rock-salt cerium monoarsenide, (100)-oriented surface; r2SCAN meta-GGA; surface formation energy: 0.68 J/m^2
Ga<sub>2</sub>Al<sub>2</sub>AsSb<sub>3</sub> [C2]; r²SCAN+D4; calculated max. energy gap near E<sub>F</sub>: 1.034 eV; calculated occupied-unoccupied gap: 1.034 eV
La2Ag6In [P-3m1]; r2SCAN meta-GGA; DOS at the Fermi level: 0.50 per eV per atom
PtInF<sub>6</sub> [C2/m]; r²SCAN+rVV10; convex hull distance ΔE<sub>hull</sub>: 133 meV/atom; cohesive energy of the solid: 3.75 eV atom⁻¹; crystal density: 6.34 g/cm3; energy of formation including the spin-orbit interaction: -1.999 eV atom⁻¹
PdHf<sub>3</sub>S<sub>6</sub> [R-3]; r2SCAN meta-GGA; average Pd Bader charge: 0.26 e; average Hf Bader charge: 2.17 e; average S Bader charge: -1.13 e
C<sub>8</sub>H<sub>12</sub>FeKN<sub>8</sub> [C2/c]; r²SCAN+rVV10; calculated direct gap E<sub>g</sub>^dir: 0.91 eV
Re4OsC [P-3m1]; r2SCAN meta-GGA; compression modulus: 411 GPa
YMg<sub>4</sub>S<sub>5</sub> [I4/mmm]; r2SCAN meta-GGA; ρλ along the worst axis: 771 ×10⁻¹⁶ Ω m²
Ag<sub>2</sub>ZnNiF<sub>6</sub> [P-1]; r²SCAN+U; elastic shear modulus: 16.9 GPa; Young's modulus: 47.9 GPa; negative ratio of transverse to axial strain: 0.42; crystal density: 6.14 g/cm3; bulk modulus B: 95.9 GPa; A^U: 9.0
Sr<sub>8</sub>Pd<sub>3</sub>Ag<sub>2</sub> [Cmmm]; r2SCAN meta-GGA; 4d-projected local density of states at the Fermi level per eV per strontium atom: 0.48; 4d-projected local density of states at the Fermi level per eV per palladium atom: 0.069; 4d-projected local density of states at the Fermi level per eV per silver atom: 0.024
PdIn<sub>2</sub>F<sub>5</sub> [P4/mmm]; SevenNet-l3i5 (machine-learned potential); ΔH<sub>f</sub>: -1.54 eV atom⁻¹
PbBe2(PO4)2 [P21/c]; r2SCAN meta-GGA; 6s-projected electron count per Pb site in the occupied bands: 1.9; barycentre of the filled part of the Pb 6s band referenced to the valence band edge E<sub>v</sub>: -4.65 eV; 6p-projected electron count per Pb site in the occupied bands: 0.7; barycentre of the filled part of the Pb 6p band referenced to the valence band edge E<sub>v</sub>: -3.10 eV; 3p-projected electron count per P site in the occupied bands: 1.1; barycentre of the filled part of the P 3p band referenced to the valence band edge E<sub>v</sub>: -5.21 eV
InGeSbO<sub>6</sub> [P4<sub>2</sub>nm]; r2SCAN meta-GGA (remark: signs depend on the cell's orientation); piezoelectric coefficient d<sub>15</sub>: 1.4 pC/N; piezoelectric coefficient d<sub>31</sub>: 0.2 pC/N; piezoelectric coefficient d<sub>33</sub>: -0.2 pC/N
Zn<sub>4</sub>O<sub>3</sub>S [I-42m], electrons as charge carriers; HSE06 + SOC; Seebeck coefficient (1e+18 cm⁻³ doping, 600 K): -391 μV/K; Seebeck coefficient (1e+19 cm⁻³ doping, 600 K): -202 μV/K; Seebeck coefficient (1e+20 cm⁻³ doping, 600 K): -66 μV/K
Ta<sub>3</sub>NbC<sub>4</sub> [Cmmm]; r2SCAN meta-GGA; niobium electric field gradient (V<sub>zz</sub>): -0.21 ×10²¹ V/m²; η of the EFG at Nb: 0.77; Nb NQCC (absolute value): 1.60 MHz; highest ν<sub>NQR</sub>(Nb): 0.253 MHz
Al8Cu4Dy [I4/mmm]; r2SCAN meta-GGA; DOS at the Fermi level: 0.25 per eV per atom